[r²SCAN] AgBS2 (space group I-42d): electron density-of-states effective mass = 0.38 m₀, effective conduction band density of states (300 K) = 5.9e+18 per cm³, splitting between the lowest and second-lowest conduction bands = 0.79 eV, m_h = 1.0 m₀, valence-band density-of-states effective mass = 3.2 m₀, effective density of states in the valence band at 300 K = 1.5e+20 per cm³
[SevenNet-l3i5 (machine-learned potential)] Cd2Sn2AsSb3 (space group C2): bulk modulus K = 40 GPa
[r²SCAN] monoclinic radium ytterbium silver sulfide (Ra2YbAg5S6) (space group C2/m, no. 12): volume per atom = 23.9 A^3/atom
[r²SCAN] hexagonal tantalum iron boride (TaFeB4) (space group P6/mmm, no. 191): magnetic moment = 0.00 μ_B/atom
[strained cells' levels (r2SCAN, without spin-orbit coupling)] spinel Lu2CdSe4: valence-band deformation potential = 0.9 eV
[r2SCAN with spin–orbit coupling] Hg4BeSe5 (space group I-4) (remark: The undoped crystal's own electrons and holes change the coefficient by 10 μV/K or more up to 10¹⁹ per cm³ at 300 K, up to 10¹⁹ at 600 K and up to 10²⁰ at 900 K, and the second set's often at heavier doping and lower temperature too. Those values, of which some even have their sign reversed, hang on the gap, and on giving electrons and holes the same relaxation time. r2SCAN usually makes a gap too narrow. HSE06 gives these bands a gap of 0.50 eV): intrinsic charge-carrier density (n_i, 300 K) = 2.4e+17 per cm³, intrinsic charge-carrier density (n_i, 600 K) = 1.8e+18 per cm³, intrinsic charge-carrier density (n_i, 900 K) = 5.6e+18 per cm³
[HSE12s] tetragonal Ce-Ir-Al-Sn compound CeIrAl4Sn2 (space group P4/mmm, no. 123): degree of spin polarisation around E_F = -4.10 %, largest on-site spin moment = 0.998 μ_B
[r2SCAN+rVV10] La6PTe5 (space group C2/m): average QTAIM atomic volume of La = 24.5 Å^3, average QTAIM atomic volume of P = 33.6 Å^3, average QTAIM atomic volume of Te = 42.4 Å^3